DFT results

compound & space group & theory & remark & magnetic moment [μB/formula unit] \\
\hline
NiCr7N8 & P4/mmm & DFT-r2SCAN & - & 4.07 \\
RbNb₃Mo₂O₁₄ & #164 & DFT-HSE06 & - & 0.00 \\
cobalt digermanide (CoGe₂) & #189 & DFT-PBEsol & - & 0.35 \\
Ni3In & P63/mmc & DFT (LDA) & - & 0.49 \\
Bi2HgO5 & Pbca & DFT-r2SCAN & - & 0.00 \\
CoAs₂O₆ & #162 & EV93 & not the ground state & 3.00 \\
ScZrNi₂Sn₂ & #160 & DFT-r2SCAN & - & 0.00 \\
Sc₂ZrGa & #164 & DFT-r2SCAN & the magnetic order is undecided & 0.89 \\